{"formula": "Si", "case": "substitutional yttrium (YSi), in the growth limit that most favours this defect", "xc": "r2SCAN with HSE06 band edges", "energy of formation for net charge 0 with the electron chemical potential at the VBM [eV]": 4.09, "energy of formation for net charge -1 with the electron chemical potential at the VBM [eV]": 4.85}